{"formula": "Ge1 Mg2 Se4", "sg": "I-42m, #121", "case": "(101)-oriented surface, film thickness 15.7 Å", "xc": "LAK", "remark": "doubtful: it includes the strain energy of another functional's geometry", "surface energy [J/m2]": 0.41}